Hf2Ni3CuIn2 (P3m1)
functional: r2SCAN
ε2 at 0.5 eV excluding the intraband (Drude) term: 42
ε2 at 0.75 eV excluding the intraband (Drude) term: 39
ε2 at 1 eV excluding the intraband (Drude) term: 30
ε2 at 1.25 eV excluding the intraband (Drude) term: 19
ε2 at 1.5 eV excluding the intraband (Drude) term: 13
ε2 at 2 eV excluding the intraband (Drude) term: 12